Simulation summary

## MnAu9Pt2 (P4/mmm)
PET-OMat-S (machine-learned potential) results
frequency of the lowest Γ-point optical mode (negative values denote imaginary frequencies): 36.82 cm⁻¹

## ordered Ta0.5Nb0.5PtAu4 (C2/m)
PET-OMat-S (machine-learned potential) results
frequency of the lowest Γ-point optical mode (negative values denote imaginary frequencies): 20.29 cm⁻¹

## CdSiGeO5 (C2/c)
MACE-MPA-0 (machine-learned potential) results
frequency of the lowest Γ-point optical mode (negative values denote imaginary frequencies): 67.42 cm⁻¹

## SnCd2Cs2Te4 (C2/m), ε = -3% along [100], all other strain components zero
r2SCAN results
frequency of the lowest Γ-point optical mode (negative values denote imaginary frequencies): 27.48 cm⁻¹
average high-frequency dielectric constant: 7.188
isotropically averaged refractive index n(λ → ∞): 2.681